DFT results

r²SCAN predicts that Ir3Co in Pmm2 has a n(Co 3d) per atom summed over filled states of 7.6, a barycentre of the filled part of the Co 3d band referenced to the Fermi energy of -2.92 eV, a n(Ir 5d) per atom summed over filled states of 7.9 and a barycentre of the filled part of the Ir 5d band referenced to the Fermi energy of -3.92 eV.